Computed values

We ran HSE06 with spin–orbit coupling on an AlAs₀.₄₃₇₅P₀.₅₆₂₅/In₀.₃₁₂₅Al₀.₂₅Ga₀.₄₃₇₅As heterostructure on a (110) In₀.₃₇₅Al₀.₆₂₅P substrate and found that its electron barrier from the first layer into the second is 0.140 eV, its hole barrier from the first layer into the second is -0.861 eV, its calculated first layer's gap is 2.019 eV and its calculated second layer's gap is 1.297 eV.

We ran DFT-r2SCAN on trigonal S4 Se1 Zn5 (P3m1, No. 156) and found that its electronic permittivity is 5.57, its ionic permittivity is 3.06, its refractive index is 2.36, its birefringence is 0.020, its reflectance below the gap is 0.164 and its electronic polarisability is 29.1 Å³ per formula unit.

We ran DFT-HSE06 on Rh_Ir in tetragonal rubidium iridium oxide Rb₃IrO₄ (I4/mmm, No. 139) (site fraction 1/4) and found that its calculated gap between filled and empty levels is 1.103 eV, its net spin moment of the cell is 8 μB and its largest spin moment on one atom is 0.845 μB.

When orthorhombic strontium indium aluminum silicide Sr₃InAlSi₂ (Imm2, No. 44) is calculated with DFT-r2SCAN, the states at the Fermi level per eV per atom of its element (Sr 4d) is 0.33, the states at the Fermi level per eV per atom of its element (In 5s) is 0.034, the states at the Fermi level per eV per atom of its element (In 5p) is 0.21, the states at the Fermi level per eV per atom of its element (Al 3p) is 0.21 and the states at the Fermi level per eV per atom of its element (Si 3p) is 0.15.

When monoclinic strontium silver silicide Sr₃Ag₂Si₄ (C2/m, No. 12) is calculated with DFT-r2SCAN, the volume is 24.4 Å³/atom.

When tetragonal BaAu₂InSn intermetallic (I4̄m2, No. 119) is calculated with DFT-r2SCAN, the states at Fermi level with spin-orbit coupling is 0.44 per eV per atom.

We ran DFT-r2SCAN on Co2NbSn (Fm-3m) and found that its plasma frequency is 3.26 eV, its rms Fermi velocity is 4.18 ×10⁵ m/s, its resistivity times mean free path is 20.3 ×10⁻¹⁶ Ω m² and its spin polarisation of current is 96 %.

When Ca2Ir3Ge5 (Ibam) is calculated with DFT-r2SCAN, the field gradient Vzz (Ca) is 0.72 ×10²¹ V/m², the field gradient's asymmetry (Ca) is 0.25, the quadrupole coupling size (Ca) is 0.712 MHz and the highest NQR line (Ca) is 0.152 MHz.

When holes in SrCuTeF (P4/nmm) is calculated with HSE06 with spin–orbit coupling, the Seebeck coefficient at 300 K (doping 1e+18 per cm³) is 485 μV/K, the Seebeck coefficient at 300 K (doping 1e+19 per cm³) is 288 μV/K, the Seebeck coefficient at 300 K (doping 1e+20 per cm³) is 105 μV/K and the Seebeck coefficient at 300 K (doping 1e+21 per cm³) is 41 μV/K.

We ran DFT-r2SCAN on Co5IrGa6 (Cmmm) and found that its energy of formation is -0.23 eV/atom.

We ran phonons alone in r²SCAN, at 300 K on rhombohedral barium platinum boride Ba₃Pt₇B₂ (R3̄m, No. 166) and found that its mean free path of electrons at 300 K in r2SCAN is 11.5 nm.

When monoclinic B2 Ca1 H16 N4 (C2/m, No. 12) is calculated with r²SCAN+rVV10, the elastic constant (C44) is 8.5 GPa, the elastic constant (C55) is 10.8 GPa, the elastic constant (C66) is 6.5 GPa, the elastic constant (C15) is -2.0 GPa, the elastic constant (C25) is 3.6 GPa and the elastic constant (C35) is 0.1 GPa.